Calculated properties

According to PET-OMat-S (machine-learned potential), PdV4Zn [P4/mmm, tetragonal] has a unit-cell volume (Z = 1) of 83.34 Å³ and a volume per atom of 13.89 Å³.

According to r2SCAN+SOC, IrScZn2 [I4/mmm, tetragonal] has a unit-cell volume (8 atoms) of 121.0 Å³ and a volume per atom of 15.12 Å³.

According to r²SCAN, LuSeCl [Pmmn] has a unit-cell volume of 169.6 Å³, a number of atoms in the cell of 6 and a volume per atom of 28.26 Å³.

According to PET-OMat-S (machine-learned potential), Sc2Co [I4/mcm] has a unit-cell volume (12 atoms) of 224.6 Å³.

At the PBEsol level, InGa3Se4Te2 [Cm] shows a unit-cell volume of 555.8 Å³, a number of formula units Z of 2 and a volume per atom of 27.79 Å³.

According to PET-MAD-S 1.6 (machine-learned potential), HfNaS2 [R-3m, rhombohedral] has a unit-cell volume (hexagonal axes, 12 atoms) of 231.5 Å³.

According to SevenNet-0 (machine-learned potential), CuGe2SiSr [I4mm, tetragonal] has a unit-cell volume of 195.9 Å³, a number of formula units Z of 2 and a volume per atom of 19.59 Å³.

According to LDA, Se4TeZr [P2/m, monoclinic] has a unit-cell volume (6 atoms) of 153.9 Å³ and a volume per atom of 25.65 Å³.

According to PET-OMat-S (machine-learned potential), CuGa2Te4 [P-42m, tetragonal] has a unit-cell volume (Z = 1) of 211.3 Å³.

At the PBEsol level, Hg2As3Br [C2/c] shows a unit-cell volume of 603.0 Å³ and a number of formula units Z of 4.

According to r2SCAN+U, Sr3FeRhO7 [I4mm] has a unit-cell volume of 307.9 Å³, a number of formula units Z of 2 and a volume per atom of 12.83 Å³.

According to PBEsol, CGe2Si2Sn [P3m1, trigonal] has a unit-cell volume of 115.0 Å³ and a number of atoms in the cell of 6.

At the MACE-MPA-0 (machine-learned potential) level, AsNbPTa [Pmm2, orthorhombic] shows a unit-cell volume of 132.5 Å³ and a number of atoms in the cell of 8.

According to rigid-ion Morse (force field), Mg2O6SiSn [R3, rhombohedral] has a unit-cell volume (hexagonal axes, 30 atoms) of 309.5 Å³ and a volume per atom of 10.32 Å³.

At the r²SCAN level, La2Rh7 [P63/mmc, hexagonal] shows a unit-cell volume of 641.2 Å³, a number of formula units Z of 4 and a volume per atom of 17.81 Å³.

At the SevenNet-l3i5 (machine-learned potential) level, Co8NbTi3 [R3m, rhombohedral] shows a unit-cell volume (hexagonal axes) of 445.3 Å³ and a number of formula units Z of 3.